Computed values

crystal & space group & theory & colour CIELAB (L*) & colour CIELAB (a*) & colour CIELAB (b*) & colour CIELAB (C*) \\
\hline
Ta$_{2}$Ni$_{3}$Ir$_{3}$ & Pmmm & DFT (r2SCAN) & 82 & 0.00 & 0.00 & 0.00 \\
La$_{4}$SbNSe$_{2}$ & Cmcm & r2SCAN+rVV10 & 59 & 0.00 & -4 & 4 \\
ScMg$_{4}$ & I4/m & DFT (r2SCAN) & 83 & 3 & -6 & 6 \\
TaCrGaC & P-3m1 & DFT (r2SCAN) & 77 & -1 & 1 & 2 \\
Ti$_{2}$IrPtCu$_{2}$In$_{2}$ & P$\bar{4}$m2 & DFT (r2SCAN) & 75 & 3 & 8 & 8 \\
Sc2SbP & P63/mmc & DFT (r2SCAN) & 70 & 0.00 & -7 & 7 \\
Mn$_{2}$PtAl & I$\bar{4}$m2 & DFT (r2SCAN) & 79 & -2 & 6 & 6 \\
TiRhPtAu & I$\bar{4}$m2 & DFT (r2SCAN) & 81 & 2 & -6 & 6 \\
Y$_{8}$Ga$_{3}$Te$_{4}$Se & R$\bar{3}$m & r2SCAN+rVV10 & 63 & 4 & -1 & 4 \\
Sr$_{2}$Ir$_{5}$B$_{4}$ & Fmmm & DFT (r2SCAN) & 76 & -2 & 5 & 5 \\
Au & R-3m & DFT (r2SCAN) & 80 & 22 & 15 & 27 \\
LaMg2Ga6 & Immm & DFT (r2SCAN) & 83 & -1 & 2 & 2 \\
TaPd$_{5}$ & Cmmm & DFT (r2SCAN) & 82 & 4 & -2 & 4 \\
LaNi$_{2}$Ga & Pmma & DFT (r2SCAN) & 78 & -1 & 2 & 2 \\
Sc$_{2}$ZrIn$_{3}$ & P4/mmm & DFT (r2SCAN) & 74 & 1 & -1 & 2 \\
Pd$_{9}$Au$_{2}$Bi$_{4}$ & P$\bar{3}$m1 & DFT (r2SCAN) & 79 & 1 & 1 & 1 \\